With r2SCAN+rVV10 and r2SCAN, we obtain for PbO [Aem2] a strongest infrared line of 33 cm-1, a strongest infrared line's intensity of 799 km/mol, a total infrared intensity of 1905 km/mol and a highest polar longitudinal frequency of 533 cm-1.
With PBEsol+D3, we obtain for hydrogen [Pa-3] a lowest optical phonon at the zone centre (negative if imaginary) of 152.9 cm⁻¹.